Simulation summary

MgMn3I8 [R-3m] by HSE06 hybrid DFT -> maximum absolute local magnetic moment on Mn (atomic-sphere integration) 4.63 μB
ZnPtF6 [R-3, No. 148] by DD-RSH-CAM with spin-orbit coupling -> calculated energy band gap 7.33 eV
CaBiGa2O6 [R3, No. 146] by r2SCAN meta-GGA -> calculated smallest direct gap 0.66 eV, calculated band-gap energy (incl. SOC) 0.33 eV
Ca2TeAt2 [P-3m1, No. 164] by r2SCAN+rVV10 -> electric field gradient (EFG) V_zz at calcium nuclei -0.008 ×10²¹ V/m², η of the EFG at Ca 0.03, Ca quadrupolar coupling constant C_Q (absolute value) 0.0076 MHz, highest zero-field quadrupole resonance frequency of the Ca nuclei 0.0016 MHz, electric field gradient (EFG) V_zz at tellurium nuclei -1.19 ×10²¹ V/m², η of the EFG at Te 0.00